CaMgO2 (space group Fd-3m) | r²SCAN+U | crystallographic density Dx: 3.48 g/cm³
CsTaSe3 (space group Cmc21) | r²SCAN+rVV10 | crystallographic density Dx: 6.06 g/cm³ | cohesive energy: 4.63 eV atom⁻¹
rhombohedral Li2Sr5O5 (space group R3m) | r2SCAN | crystallographic density Dx: 4.23 g/cm³ | energy above the lowest-energy combination of other phases: 102 meV atom⁻¹ | cohesive energy: 4.57 eV atom⁻¹ | electronic DOS g(EF): 0.22 per eV per atom
BaAuF5 (space group Cmme) | r2SCAN | crystallographic density Dx: 6.03 g/cm³ | energy above the lowest-energy combination of other phases: 89 meV atom⁻¹ | cohesive energy: 3.87 eV atom⁻¹
rhombohedral Li5Rh2AlSi2 (space group R3m) | r2SCAN | crystallographic density Dx: 4.07 g/cm³ | cohesive energy: 3.69 eV atom⁻¹ | electronic DOS g(EF): 0.27 per eV per atom
Be2H2(NH2)Br (space group C2) | r²SCAN+rVV10 | crystallographic density Dx: 2.37 g/cm³ | energy above the lowest-energy combination of other phases: 53 meV atom⁻¹ | cohesive energy: 3.48 eV atom⁻¹
orthorhombic TaPt2 (space group Cmcm) | r2SCAN | crystallographic density Dx: 19.62 g/cm³ | cohesive energy: 7.26 eV atom⁻¹ | electronic DOS g(EF): 0.351 per eV per atom
tetragonal K3Ni2Cl2F5 (space group I4/mmm) | r²SCAN+U | crystallographic density Dx: 3.38 g/cm³ | energy above the lowest-energy combination of other phases: 16 meV atom⁻¹